Simulation summary

YRuVO6 (C2) by r2SCAN → volume of the unit cell (18 atoms) 213.1 Å³
cubic PbHfO₃ by PBE → unit cell volume (5 atoms) 71.81 Å³
TiCoGe (No. 194) by r2SCAN → unit cell volume (6 atoms) 79.18 Å³
CuMgO₂ (No. 123) by r2SCAN+U → unit-cell volume 40.12 Å³, number of formula units Z 1
K₃CuS₂ (No. 167) by HSE06 → unit cell volume (hexagonal axes) 1113 Å³, number of formula units Z 6, volume per atom 30.91 Å³
Ti2NbB6 (C2/m) by r2SCAN → unit cell volume 157.7 Å³, number of formula units Z 2, volume per atom 8.760 Å³
YCo₆Ge₆ (No. 71) by r2SCAN → volume of the conventional unit cell (Z = 2) 347.1 Å³
Mg₁₂Ga₆Sn (No. 148) by r2SCAN → cell volume V (hexagonal axes, Z = 3) 1143 Å³
SrSi (No. 63) by PBEsol → volume of the unit cell (Z = 4) 213.9 Å³, volume per atom 26.73 Å³
AlGa₂N₃ (No. 9) by PBEsol → unit-cell volume (24 atoms) 265.5 Å³
La₄S₄TeSe (No. 12) by SG4 → volume of the unit cell 667.2 Å³, number of formula units Z 2
AgLaZnIn₂ (No. 107) by SevenNet-0 (machine-learned potential) → volume of the conventional unit cell 241.4 Å³, number of formula units Z 2
InIO5 (C2/m) by HSE06+D3 → cell volume V (28 atoms) 397.0 Å³, volume per atom 14.18 Å³
RuIrF₆ (No. 148) by r2SCAN → cell volume V (hexagonal axes) 292.3 Å³, number of formula units Z 3
In2SeS (P-6m2) by PET-OMat-S+D3(BJ) (machine-learned potential) → unit cell volume (8 atoms) 222.2 Å³
Al₄SbAsBi₂ (No. 82) by PBEsol → unit-cell volume 459.4 Å³, number of atoms in the cell 16
VTi₂S₂Se₄ (No. 156) by r2SCAN+D3(BJ) → unit cell volume (Z = 1) 189.8 Å³
Na₃SbO (No. 36) by r2SCAN+rVV10 → conventional cell volume (Z = 12) 1263 Å³, volume per atom 21.05 Å³
TlO₃Br (No. 160) by BEEF-vdW → unit-cell volume (hexagonal axes) 313.9 Å³, number of atoms in the cell 15, volume per atom 20.93 Å³
KYMnWO₆ (No. 4) by r2SCAN+U → unit-cell volume 251.4 Å³, number of formula units Z 2
Sc₂Mg₃Ga₃ (No. 6) by r2SCAN → unit cell volume (8 atoms) 151.8 Å³, volume per atom 18.98 Å³
Ag₃Al₅ (No. 42) by r2SCAN → volume of the conventional unit cell 524.7 Å³, number of atoms in the cell 32
ZrPbO₄ (No. 88) by r2SCAN → volume of the unit cell (Z = 4) 292.0 Å³
Be4Zn4S7Se (P3m1) by PET-OMat-S (machine-learned potential) → unit cell volume 283.6 Å³, number of formula units Z 1